CdAuAgSiSe4 (No. 82) was studied in WC, where its unit-cell volume equals 400.0 Å³ and its number of atoms in the cell equals 16.
CuSc2(P2O7)2 (P21/c) was studied in r2SCAN+U, where its unit-cell volume equals 580.9 Å³, its number of formula units Z equals 2 and its volume per atom equals 13.83 Å³.